Calculated properties

With r2SCAN, we obtain for an isolated Si solute atom in orthorhombic AgAu2 [Immm, no. 71] (remark: it replaces Au) a dissolution enthalpy under solute-saturated conditions of 0.95 eV and a solute misfit volume of -2.4 Å³ per solute atom. Calculations on the O vacancy in hexagonal BaSi4O9 [P-6c2, no. 188] (Wyckoff position 12l (0.11, 0.44, 0.11)) with HSE06 (remark: further charges may be stable) yield a ZPL energy for electron capture by the +1 charge state of 3.19 eV, a Franck–Condon relaxation energy on electron trapping by the +1 charge state of 1.81 eV, a mean energy of the phonons coupled to electron capture by a center of charge +1 of 76 meV, a lower-bound Huang-Rhys factor for capture of an electron by the defect with charge +1 of 23.9, a classical CC-diagram barrier to nonradiative electron trapping by a defect of charge +1 of 0.26 eV and an emission peak energy for radiative electron capture in charge state +1 of 1.38 eV. Calculations on C8H16Au2N8Pt [P-1] with r2SCAN+rVV10 yield a hole mass along the a-axis of 0.15 m_e and a hole effective mass mh* at 2° from the b* axis of 35 m_e. With r2SCAN, we obtain for Cs4Pa3O10 [I4/mmm] a V/N of 19.0 Å³ per atom. Calculations on tetragonal NaMg2AlS4 [I-42m, no. 121] with r2SCAN yield a dNN(Al–S) of 2.25 Å, a dNN(Mg–S) of 2.47 Å and a dNN(Na–S) of 2.71 Å. With r2SCAN, we obtain for a (041)-oriented orthorhombic YCu4Si2 surface [Cmmm, no. 65] (remark: on (041), next to Cu) a r2SCAN H2* dissociation barrier of 0.51 eV, a r2SCAN H2(g) dissociative chemisorption barrier of 0.32 eV and a transition-state (TS) energy for H2 splitting at the r2SCAN level of 0.32 eV. With r2SCAN, we obtain for Pr2Te4O11 [C2/c] (at 300 K) a κ-weighted median phonon group velocity for transport along the most conductive direction of 2.0 km s⁻¹ and a median phonon scattering time for heat-carrying modes in the direction of best heat conduction of 11 ps. Calculations on a neutral Mg-on-Al antisite defect in rhombohedral Mg3Ag4Al [R-3m, no. 166] (simulation box of 32 atoms) with r2SCAN+D3(BJ) yield a density of states within about 0.4 eV of the Fermi energy of 0.258 states/eV per atom. With r2SCAN+rVV10, we obtain for orthorhombic K2AuP [Cmcm, no. 63] a G-modulus of 13.1 GPa, a Young's modulus of elasticity of 34.0 GPa, a Poisson's ratio (μ) of 0.30, a crystal density of 4.67 g cm⁻³, a bulk modulus of elasticity of 26.5 GPa and an elastic anisotropy index Aᵁ of 1.7. With r2SCAN, we obtain for the (110) surface of WFePt2 [P4/mmm] (5.8 Å film) a density of states within about 0.2 eV of the Fermi energy of 0.744 states/eV per atom, a near-EF spin polarization of -33.30 % and a highest spin moment of any atom of 3.408 μB. Calculations on cubic TiNiCuIn [F-43m, no. 216] with r2SCAN yield a 450 nm reflectance of 42 %, a 550 nm reflectance of 45 %, a 633 nm reflectance of 42 % and a 650 nm reflectance of 43 %. Calculations on Ca2YNi4Ga2 [C2/m] with r2SCAN yield an interband ε2 at 0.5 eV of 81, an interband ε2 at 0.75 eV of 42, an interband ε2 at 1 eV of 23, an interband ε2 at 1.25 eV of 16, an interband ε2 at 1.5 eV of 16 and an interband ε2 at 2 eV of 14.